When B₅Al₂Sb₇ (space group I4̄m2, No. 119) is calculated with DFT-PBEsol, the average volume per atom is 21 Å3/atom.

We ran r²SCAN with HSE06 band edges on K on Ba's site in BaCaO2 (space group Pnma) (in the growth that favours it most) (remark: further charges may be stable) and found that its defect formation energy at the valence band maximum (q = -1) is 1.33 eV.

We ran DFT-r2SCAN on LiCa3Sb2H (space group Pnma) and found that its theoretical band gap is 1.4 eV.

When C₁₅H₁₅N₃O₂S (space group P1̄, No. 2) is calculated with r²SCAN+rVV10, the energy above the convex hull is 234 meV/atom, the cohesive energy is 4.93 eV atom⁻¹ and the calculated density is 1.46 g/cm^3.

We ran DFT-HSE06 on Ba2Au4ZnGaIn2 (space group C222) and found that its formation energy is -0.5 eV atom⁻¹.

When ScAlO₂Cl₂ (space group Pmm2, No. 25) is calculated with r²SCAN+D3(BJ), the lowest optical phonon frequency at Γ (imaginary shown as negative) is 71.73 cm-1.

We ran DFT-r2SCAN on a ScNi contact to AlAs(001) and found that its interface energy is -0.08 J m-2.

We ran r²SCAN+U on Na₂AgNiO₄ (space group P2/m, No. 10) and found that its average Bader volume per Na atom is 7.8 Å^3, its average Bader volume per Ag atom is 14.1 Å^3, its average Bader volume per Ni atom is 8.3 Å^3 and its average Bader volume per O atom is 13.1 Å^3.

When ReB2-type MnB₂ is calculated with r²SCAN with spin–orbit coupling, the orbital magnetic moment of manganese with spins along c is 0.006 Bohr magnetons and the Mn orbital moment for magnetization along [120] is 0.002 Bohr magnetons.

When La3RhAg (space group P-1) is calculated with DFT-r2SCAN, the formation energy is -0.4 eV atom⁻¹.

When KPdSn (space group C2/m, No. 12) is calculated with DFT-r2SCAN, the N(EF) is 0.23 per eV per atom.

When CrTi(PO₄)₂ (space group P1, No. 1) is calculated with r²SCAN+U, the bulk elastic modulus is 136 GPa.

We ran DFT-r2SCAN on HfZr3 (space group P63/mmc) and found that its net magnetic moment μ is 0.0 Bohr magnetons per atom.

When ordered Co₂Al₂Si₀.₅Ge₀.₅ (space group C2/m, No. 12) is calculated with DFT-r2SCAN, the formation energy is -0.4 eV atom⁻¹.

We ran rVV10 on ScSeF (space group C2/m, No. 12) and found that its lowest optical phonon frequency at Γ (imaginary shown as negative) is 85.71 cm-1.

We ran DFT-r2SCAN on NdPuZn2Sb2O2 (space group P4mm) and found that its formation energy is -1.8 eV atom⁻¹.

When MgCd₂O₃ (space group P3̄m1, No. 164) (under biaxial strain of +0.75% in the (0001) plane) is calculated with DFT-PBEsol, the lowest optical phonon frequency at Γ (imaginary shown as negative) is 93.47 cm-1, the orientation-averaged phonon thermal conductivity at 300 K is 5.076 W/(m K), the κph(300 K) perpendicular to the c axis is 5.176 W/(m K), the c-axis component of the lattice thermal conductivity tensor at 300 K is 4.877 W/(m K) and the orientation-averaged phonon thermal conductivity at 300 K for isotopically pure material is 5.144 W/(m K).

We ran r²SCAN+rVV10 on Sn3Bi2 (space group Immm) and found that its average Bader volume per Sn atom is 27.6 Å^3 and its average Bader volume per Bi atom is 32.3 Å^3.

When ScIr3 (space group I4/mmm) is calculated with DFT-r2SCAN, the L* value is 82, the colour parameter a* is 1, the CIE b* is 3 and the CIELAB chroma C* is 4.

We ran DFT-r2SCAN on ScRh₃Ga₂ (space group P3̄m1, No. 164) and found that its shear modulus of elasticity is 80.1 GPa, its elastic modulus is 211 GPa, its Poisson's ratio is 0.31, its calculated density is 9.50 g/cm^3, its bulk modulus is 190 GPa and its universal elastic anisotropy index is 0.03.

When C15 HfW₂ is calculated with DFT-r2SCAN, the temperature coefficient of resistivity at 300 K is 0.36 % per K, the ρ(77 K) is 1.6 μΩ-cm, the lowest 8 nm nanowire resistivity among the three axes at 300 K is 31 μΩ-cm, the current-weighted average electron MFP ⟨ℓ⟩ at 300 K is 18 nm, the Drude momentum relaxation time at 300 K is 22 fs and the electron thermal conductivity ke at 300 K (WF law) is 69 W/(m K).

We ran r²SCAN with spin–orbit coupling on holes in TeO3 (space group Pnma) and found that its peak τ-scaled power factor σS²/τ at 300 K is 18 ×10¹⁰ W/(m K² s), its peak τ-scaled power factor σS²/τ at 600 K is 31 ×10¹⁰ W/(m K² s) and its peak τ-scaled power factor σS²/τ at 900 K is 34 ×10¹⁰ W/(m K² s).

We ran r²SCAN+rVV10 on Fm-3m Cu(111) on P-3m1 ZrTe2(0001) and found that its interfacial work of separation is 1.17 J m-2, its closest atomic contact across the interface is 2.51 Å and its ΔΦ (Cu relative to ZrTe₂) is -0.266 eV.

When NH₄AuWSe₄ (space group I4̄, No. 82) is calculated with r²SCAN+rVV10, the ab-plane effective electron mass is 1.9 mₑ and the electron m* (∥ c) is 3.1 mₑ.